* GaAlP₂ (space group R3m, no. 160): DFT (PBEsol) volume of the unit cell (hexagonal axes) 243.6 Å³, number of formula units Z 3
* Li2IrPt (space group P-6m2): r2SCAN meta-GGA cell volume V (4 atoms) 53.64 Å³
* OsRuFe2P4 (space group Pm): MS-B86bl unit cell volume (8 atoms) 98.41 Å³
* Nb₂TaN₃ (space group C2/m, no. 12): DFT (PBEsol) conventional cell volume 251.9 Å³, number of formula units Z 4, volume per atom 10.50 Å³
* Hf3MoN2 (space group Cc): PET-OMat-S (machine-learned potential) unit cell volume (24 atoms) 346.3 Å³
* TlCuVCl₅ (space group C2/c, no. 15): r2SCAN+U+rVV10 conventional cell volume (32 atoms) 760.3 Å³
* CaPtH₄ (space group Immm, no. 71): SevenNet-0 (machine-learned potential) (remark: doubtful: it relaxed to a cell whose proportions differ from the given one's by over 8%) volume of the unit cell 134.0 Å³, number of atoms in the cell 12
* TiW5PtAl (space group Pmm2): r2SCAN-L unit cell volume 125.9 Å³, number of atoms in the cell 8
* HfGeTe (space group P4/nmm): r2SCAN+rVV10 unit cell volume (Z = 2) 137.2 Å³
* Y₂AlGe₃ (space group Pnma, no. 62): r2SCAN meta-GGA volume of the unit cell (24 atoms) 506.6 Å³
* InAl₄N₂P₃ (space group R3m, no. 160): r2SCAN meta-GGA unit cell volume (hexagonal axes) 517.5 Å³, number of atoms in the cell 30
* Ni₂GaSi₂ (space group P6₃/mmc, no. 194): r2SCAN meta-GGA unit cell volume 134.1 Å³, number of atoms in the cell 10
* HfV₃O₈ (space group Immm, no. 71): DFT (PBEsol) volume of the conventional unit cell 247.5 Å³, number of formula units Z 2
* HgCd₂TeSe₂ (space group Cm, no. 8): r2SCAN meta-GGA unit cell volume (12 atoms) 373.8 Å³
* Zn3InGaO6 (space group R3m): DFT-LDA unit cell volume (hexagonal axes, Z = 3) 378.0 Å³
* Pd₂Ag (space group I4/mmm, no. 139): r2SCAN meta-GGA cell volume V (6 atoms) 93.84 Å³